First-principles data

r2SCAN+rVV10 with HSE06 band edges gives V(B) in BaB2Se4 in Cccm (in the growth environment that most promotes this defect) a formation energy in the +2 charge state with the Fermi level at the valence band maximum of 0.80 eV, a formation energy in the +1 charge state with the Fermi level at the valence band maximum of 0.97 eV, a formation energy in the 0 charge state with the Fermi level at the valence band maximum of 1.76 eV, a formation energy in the -1 charge state with the Fermi level at the valence band maximum of 2.83 eV, a formation energy in the -2 charge state with the Fermi level at the valence band maximum of 4.50 eV and a formation energy in the -3 charge state with the Fermi level at the valence band maximum of 6.57 eV. r2SCAN meta-GGA gives Pd7Cu in Fm-3m a modulus of elasticity in shear of 58 GPa and a Young's modulus (Y) of 157 GPa. r2SCAN+D3(BJ) predicts that ZrSi3S8 in P-3m1 has a C44 of 9.66 GPa and a ν_VRH of 0.238. r2SCAN+rVV10 gives C9H11CdClN6O in P-1 an electron DOS mass mde of 20 m₀, an electron effective density of states (Nc) at 300 K of 2.2e+21 cm^-3, an energy separation between the two lowest conduction bands of 0.00 eV, a hole effective mass of 30 m₀, a hole density-of-states effective mass of 9.8 m₀ and a Nv at 300 K of 7.7e+20 cm^-3.